Computed values

We ran r²SCAN on BiCu6Zn (P-6m2) and found that its unit-cell volume is 110.8 Å³, its number of formula units Z is 1 and its volume per atom is 13.85 Å³.
When YCuAl (P-62m) is calculated with GGA-PBEsol, the unit cell volume (Z = 3) is 166.9 Å³ and the volume per atom is 18.54 Å³.
When GaBNP (P-6m2) is calculated with DFT-LDA, the unit cell volume is 61.35 Å³, the number of formula units Z is 1 and the volume per atom is 15.34 Å³.
When Al2BaPo4 (I422) is calculated with r²SCAN, the unit cell volume (Z = 2) is 541.9 Å³.
We ran r²SCAN on CCaV (P-1) and found that its volume of the unit cell is 1505 Å³ and its number of atoms in the cell is 72.
When LiRbS3Th (Cmcm) is calculated with r2SCAN+rVV10, the unit cell volume (24 atoms) is 635.3 Å³.
When Al2Ga2PSb3 (Amm2) is calculated with DFT-LDA, the cell volume is 413.7 Å³, the number of formula units Z is 2 and the volume per atom is 25.86 Å³.
When FeP2S6V (C2) is calculated with rVV10, the unit cell volume (Z = 2) is 389.8 Å³.
We ran DFT-LDA on ordered Hf0.5Zr0.5O2 (Cmmm) and found that its volume of the conventional unit cell is 147.5 Å³ and its number of atoms in the cell is 12.
When AgCu3MgSc (R3m) is calculated with r2SCAN-L, the cell volume V (hexagonal axes) is 282.8 Å³ and the number of atoms in the cell is 18.
When MgBe7S5Se3 (P3m1) is calculated with GGA-PBEsol, the cell volume (Z = 1) is 259.7 Å³.
We ran optB88-vdW on cubic calcium zirconate and found that its unit cell volume (5 atoms) is 70.13 Å³.
When Co2PdSi6 (Immm) is calculated with GGA-PBEsol, the cell volume is 242.3 Å³ and the number of formula units Z is 2.
When RhY2Zn6 (P-3m1) is calculated with r²SCAN, the cell volume V is 156.4 Å³ and the number of formula units Z is 1.
When mercuric fluoride (HgF2) (Pnma) is calculated with HSE, the unit-cell volume is 166.8 Å³, the number of formula units Z is 4 and the volume per atom is 13.90 Å³.
We ran r2SCAN+rVV10 on AuCl4In (C2/c) and found that its volume of the unit cell is 643.7 Å³, its number of formula units Z is 4 and its volume per atom is 26.82 Å³.
We ran r²SCAN on GaO4Pt (I41md) and found that its volume of the unit cell (24 atoms) is 250.8 Å³ and its volume per atom is 10.45 Å³.
When AgCuN4P2 (I-4) is calculated with HSE06+D3, the cell volume is 161.1 Å³ and the number of atoms in the cell is 16.
We ran MACE-MPA-0 (machine-learned potential) on AsBiIn3P (Pm) and found that its conventional cell volume (12 atoms) is 381.3 Å³.
We ran r²SCAN on B2Cu2SSe2Te (C2) and found that its unit cell volume is 276.0 Å³ and its number of formula units Z is 2.
When GeSi3Ti3V (Pm) is calculated with PET-OMat-S (machine-learned potential), the unit cell volume is 118.9 Å³, the number of atoms in the cell is 8 and the volume per atom is 14.86 Å³.
We ran r2SCAN+rVV10 on Al2C2Sr (P-3m1) and found that its cell volume is 70.15 Å³, its number of formula units Z is 1 and its volume per atom is 14.03 Å³.
When Cu2Ga4O7 (C2/m) is calculated with r2SCAN+U, the unit-cell volume is 565.2 Å³ and the number of atoms in the cell is 52.
We ran r²SCAN on SrTiO (Amm2) and found that its unit-cell volume is 1662 Å³ and its number of formula units Z is 30.